compound, symmetry, functional, net magnetic moment μ [μB per atom]
Co2FeGeO6, "R3, rhombohedral", r²SCAN+U, 0.00
Bi2NiS5, C2/m, r²SCAN+rVV10, 0.00
CsEuS2, "R-3m, rhombohedral", r2SCAN meta-GGA, 1.50
Sr10In2N3, "C2/m, monoclinic", r²SCAN+rVV10, 0.07
K2Mo(BO3)2, P-1, r²SCAN+U, 0.00
V3Ru4Ge, "R-3m, rhombohedral", r2SCAN meta-GGA, 0.23
CaAg2NiF6, "Pmmn, orthorhombic", r²SCAN+U, 0.20
TiW7, "Im-3m, cubic", r2SCAN meta-GGA, 0.00
CuNiS2, "Pmn2_1, orthorhombic", r2SCAN meta-GGA, 0.00
PuS2I2, "C2/m, monoclinic", r²SCAN+rVV10, 0.00
Hg6Cd, "R-3, rhombohedral", DFT-LDA, 0.00
Zr2Si, "I4/mcm, tetragonal", DFT (PBEsol), 0.00